[r2SCAN+rVV10] C22H30O4S2Si2 (No. 2): 2p orbital population per O atom (occupied states) = 4.8, centroid of the occupied O 2p PDOS (E_VBM = 0) = -3.27 eV, 3p orbital population per S atom (occupied states) = 1.7, centroid of the occupied S 3p PDOS (E_VBM = 0) = -6.96 eV
[r²SCAN] Mo2Ru5SiB2 (No. 127): 2p orbital population per B atom (occupied states) = 2.4, centroid of the occupied B 2p PDOS (E_F = 0) = -4.95 eV
[r2SCAN+U] YCrO3 (C2/c): 4d orbital population per Y atom (occupied states) = 1.2, centroid of the occupied Y 4d PDOS (E_VBM = 0) = -3.86 eV, 3d orbital population per Cr atom (occupied states) = 4.1, centroid of the occupied Cr 3d PDOS (E_VBM = 0) = -2.35 eV, 2p orbital population per O atom (occupied states) = 5.0, centroid of the occupied O 2p PDOS (E_VBM = 0) = -3.43 eV
[r2SCAN+rVV10] C14H34N12O12S4 (No. 2): 2p orbital population per N atom (occupied states) = 4.2, centroid of the occupied N 2p PDOS (E_VBM = 0) = -5.11 eV, 3p orbital population per S atom (occupied states) = 1.4, centroid of the occupied S 3p PDOS (E_VBM = 0) = -6.39 eV
[r2SCAN+rVV10] C4H10Cl2N10Zn (No. 15): 1s orbital population per H atom (occupied states) = 0.5, centroid of the occupied H 1s PDOS (E_VBM = 0) = -7.57 eV, 3p orbital population per Cl atom (occupied states) = 5.7, centroid of the occupied Cl 3p PDOS (E_VBM = 0) = -1.94 eV
[r²SCAN] Cu2AuSn4 (No. 166): 3d orbital population per Cu atom (occupied states) = 9.7, centroid of the occupied Cu 3d PDOS (E_F = 0) = -3.64 eV, 5d orbital population per Au atom (occupied states) = 9.6, centroid of the occupied Au 5d PDOS (E_F = 0) = -5.27 eV, 5s orbital population per Sn atom (occupied states) = 1.6, centroid of the occupied Sn 5s PDOS (E_F = 0) = -7.21 eV
[r2SCAN+U] MnSb4O6Cl2 (No. 19): 3d orbital population per Mn atom (occupied states) = 5.2, centroid of the occupied Mn 3d PDOS (E_VBM = 0) = -2.41 eV, 5s orbital population per Sb atom (occupied states) = 1.6, centroid of the occupied Sb 5s PDOS (E_VBM = 0) = -6.28 eV, 5p orbital population per Sb atom (occupied states) = 1.5, centroid of the occupied Sb 5p PDOS (E_VBM = 0) = -3.82 eV
[r2SCAN+rVV10] Fr2CuNbS4 (No. 70): 3d orbital population per Cu atom (occupied states) = 9.6, centroid of the occupied Cu 3d PDOS (E_VBM = 0) = -1.97 eV, 4d orbital population per Nb atom (occupied states) = 4.0, 3p orbital population per S atom (occupied states) = 4.8, centroid of the occupied S 3p PDOS (E_VBM = 0) = -2.50 eV
[r²SCAN] ZrNi2Ge2 (P4/nmm): 4d orbital population per Zr atom (occupied states) = 3.1, centroid of the occupied Zr 4d PDOS (E_F = 0) = -2.49 eV, 3d orbital population per Ni atom (occupied states) = 8.9, centroid of the occupied Ni 3d PDOS (E_F = 0) = -2.40 eV, 4s orbital population per Ge atom (occupied states) = 1.4, centroid of the occupied Ge 4s PDOS (E_F = 0) = -9.68 eV
[r²SCAN] Sc5Mg4Ag (P4/mmm): 3d orbital population per Sc atom (occupied states) = 2.0, centroid of the occupied Sc 3d PDOS (E_F = 0) = -1.01 eV, 4d orbital population per Ag atom (occupied states) = 9.7, centroid of the occupied Ag 4d PDOS (E_F = 0) = -5.29 eV
[r²SCAN] K3Yb(PO4)2 (C2/m): 3p orbital population per K atom (occupied states) = 6.0, centroid of the occupied K 3p PDOS (E_VBM = 0) = -11.80 eV, 5d orbital population per Yb atom (occupied states) = 1.2, centroid of the occupied Yb 5d PDOS (E_VBM = 0) = -3.80 eV, 4f orbital population per Yb atom (occupied states) = 13, centroid of the occupied Yb 4f PDOS (E_VBM = 0) = -1.34 eV
[r2SCAN+rVV10] Fr2LiBiI6 (No. 225): 6s orbital population per Bi atom (occupied states) = 2.0, centroid of the occupied Bi 6s PDOS (E_VBM = 0) = -10.12 eV, 6p orbital population per Bi atom (occupied states) = 2.3, 5p orbital population per I atom (occupied states) = 5.5, centroid of the occupied I 5p PDOS (E_VBM = 0) = -1.17 eV
[r2SCAN+rVV10] HgHI (C2): 5d orbital population per Hg atom (occupied states) = 10, centroid of the occupied Hg 5d PDOS (E_VBM = 0) = -5.76 eV, 1s orbital population per H atom (occupied states) = 1.0, centroid of the occupied H 1s PDOS (E_VBM = 0) = -4.62 eV, 5p orbital population per I atom (occupied states) = 5.5, centroid of the occupied I 5p PDOS (E_VBM = 0) = -1.49 eV
[r²SCAN] Ca2Rh3Sb (No. 166): 4d orbital population per Rh atom (occupied states) = 8.7, centroid of the occupied Rh 4d PDOS (E_F = 0) = -2.08 eV, 5s orbital population per Sb atom (occupied states) = 1.5, centroid of the occupied Sb 5s PDOS (E_F = 0) = -10.57 eV, 5p orbital population per Sb atom (occupied states) = 3.7, centroid of the occupied Sb 5p PDOS (E_F = 0) = -4.10 eV
[r²SCAN] Ca3Pa2PuP6 (No. 12): 6d orbital population per Pa atom (occupied states) = 3.0, 5f orbital population per Pa atom (occupied states) = 1.6, centroid of the occupied Pa 5f PDOS (E_F = 0) = -1.85 eV, 6d orbital population per Pu atom (occupied states) = 2.3, 5f orbital population per Pu atom (occupied states) = 5.3, centroid of the occupied Pu 5f PDOS (E_F = 0) = -1.23 eV
[r2SCAN+U+rVV10] TlAgFeCl5 (C2/c): 6s orbital population per Tl atom (occupied states) = 2.0, centroid of the occupied Tl 6s PDOS (E_VBM = 0) = -3.80 eV, 6p orbital population per Tl atom (occupied states) = 0.7, 4d orbital population per Ag atom (occupied states) = 9.8, centroid of the occupied Ag 4d PDOS (E_VBM = 0) = -2.12 eV, 3d orbital population per Fe atom (occupied states) = 5.9
[r²SCAN] FeCoSb6 (No. 12): 3d orbital population per Fe atom (occupied states) = 7.0, centroid of the occupied Fe 3d PDOS (E_F = 0) = -1.82 eV, 3d orbital population per Co atom (occupied states) = 8.0, centroid of the occupied Co 3d PDOS (E_F = 0) = -1.62 eV, 5s orbital population per Sb atom (occupied states) = 1.7, centroid of the occupied Sb 5s PDOS (E_F = 0) = -9.20 eV
[r²SCAN] Ti10PdSb5 (No. 97): 3d orbital population per Ti atom (occupied states) = 3.0, centroid of the occupied Ti 3d PDOS (E_F = 0) = -1.44 eV, 4d orbital population per Pd atom (occupied states) = 9.2, centroid of the occupied Pd 4d PDOS (E_F = 0) = -3.81 eV, 5s orbital population per Sb atom (occupied states) = 1.5, centroid of the occupied Sb 5s PDOS (E_F = 0) = -10.53 eV
[r²SCAN] Rb2ZnCl2F2 (I4/mmm): 4p orbital population per Rb atom (occupied states) = 6.0, centroid of the occupied Rb 4p PDOS (E_VBM = 0) = -7.76 eV, 3d orbital population per Zn atom (occupied states) = 10, centroid of the occupied Zn 3d PDOS (E_VBM = 0) = -4.14 eV, 3p orbital population per Cl atom (occupied states) = 5.7, centroid of the occupied Cl 3p PDOS (E_VBM = 0) = -0.82 eV
[r²SCAN] MgIrCuIn (No. 216): 5d orbital population per Ir atom (occupied states) = 8.5, centroid of the occupied Ir 5d PDOS (E_F = 0) = -2.44 eV, 3d orbital population per Cu atom (occupied states) = 9.8, centroid of the occupied Cu 3d PDOS (E_F = 0) = -3.27 eV, 5s orbital population per In atom (occupied states) = 1.3, centroid of the occupied In 5s PDOS (E_F = 0) = -6.84 eV
[r²SCAN] AuAsP2O8 (No. 12): 5d orbital population per Au atom (occupied states) = 9.6, centroid of the occupied Au 5d PDOS (E_VBM = 0) = -0.78 eV, 4s orbital population per As atom (occupied states) = 0.6, centroid of the occupied As 4s PDOS (E_VBM = 0) = -13.43 eV, 4p orbital population per As atom (occupied states) = 1.2, centroid of the occupied As 4p PDOS (E_VBM = 0) = -9.58 eV
[r²SCAN] K7(P6O18)(NO3)·H2O (No. 1): 1s orbital population per H atom (occupied states) = 0.4, centroid of the occupied H 1s PDOS (E_VBM = 0) = -6.54 eV, 2p orbital population per O atom (occupied states) = 5.0, centroid of the occupied O 2p PDOS (E_VBM = 0) = -2.75 eV
[r²SCAN] TmScO2Se (No. 11): 4p orbital population per Se atom (occupied states) = 4.9, centroid of the occupied Se 4p PDOS (E_VBM = 0) = -1.63 eV
[r²SCAN] ZrIrIn5 (P4/mmm): 4d orbital population per Zr atom (occupied states) = 3.2, centroid of the occupied Zr 4d PDOS (E_F = 0) = -2.33 eV, 5d orbital population per Ir atom (occupied states) = 8.2, centroid of the occupied Ir 5d PDOS (E_F = 0) = -2.93 eV, 5s orbital population per In atom (occupied states) = 1.0, centroid of the occupied In 5s PDOS (E_F = 0) = -6.39 eV
[r²SCAN] BaZn2Al2 (No. 139): 5p orbital population per Ba atom (occupied states) = 6.0, centroid of the occupied Ba 5p PDOS (E_F = 0) = -13.25 eV, 3d orbital population per Zn atom (occupied states) = 10, centroid of the occupied Zn 3d PDOS (E_F = 0) = -7.35 eV, 3p orbital population per Al atom (occupied states) = 2.8, centroid of the occupied Al 3p PDOS (E_F = 0) = -2.57 eV
[r2SCAN+rVV10] C12H12N6O8 (No. 14): 2p orbital population per C atom (occupied states) = 2.3, centroid of the occupied C 2p PDOS (E_VBM = 0) = -6.01 eV, 1s orbital population per H atom (occupied states) = 0.6, centroid of the occupied H 1s PDOS (E_VBM = 0) = -6.57 eV, 2p orbital population per O atom (occupied states) = 4.6, centroid of the occupied O 2p PDOS (E_VBM = 0) = -3.07 eV
[r2SCAN+rVV10] Ba3Sr3As4P2 (P-62m): 3p orbital population per P atom (occupied states) = 4.5, centroid of the occupied P 3p PDOS (E_VBM = 0) = -1.94 eV
[r²SCAN] La2Cu3Au2 (C2/m): 5d orbital population per La atom (occupied states) = 2.2, centroid of the occupied La 5d PDOS (E_F = 0) = -2.58 eV, 4f orbital population per La atom (occupied states) = 0.2, centroid of the occupied La 4f PDOS (E_F = 0) = -2.34 eV, 3d orbital population per Cu atom (occupied states) = 9.7, centroid of the occupied Cu 3d PDOS (E_F = 0) = -3.00 eV
[r²SCAN] Ti2AgZn (No. 123): 3d orbital population per Ti atom (occupied states) = 3.1, centroid of the occupied Ti 3d PDOS (E_F = 0) = -1.35 eV, 4d orbital population per Ag atom (occupied states) = 9.7, centroid of the occupied Ag 4d PDOS (E_F = 0) = -5.30 eV, 3d orbital population per Zn atom (occupied states) = 9.9, centroid of the occupied Zn 3d PDOS (E_F = 0) = -7.16 eV
[r²SCAN] BaCm(PO4)2 (No. 15): 5p orbital population per Ba atom (occupied states) = 6.0, centroid of the occupied Ba 5p PDOS (E_F = 0) = -10.24 eV, per-atom curium 6d orbital population (occupied states) = 1.2, centroid of the occupied Cm 6d PDOS (E_F = 0) = -3.66 eV, per-atom curium 5f orbital population (occupied states) = 6.9, centroid of the occupied Cm 5f PDOS (E_F = 0) = -1.47 eV
[r²SCAN] La6CoAu2 (P21/c): 5d orbital population per La atom (occupied states) = 2.2, centroid of the occupied La 5d PDOS (E_F = 0) = -1.43 eV, 4f orbital population per La atom (occupied states) = 0.1, centroid of the occupied La 4f PDOS (E_F = 0) = -1.45 eV, 3d orbital population per Co atom (occupied states) = 7.9, centroid of the occupied Co 3d PDOS (E_F = 0) = -2.01 eV
[r²SCAN] CeRhC2 (No. 78): 2p orbital population per C atom (occupied states) = 3.1, centroid of the occupied C 2p PDOS (E_F = 0) = -5.21 eV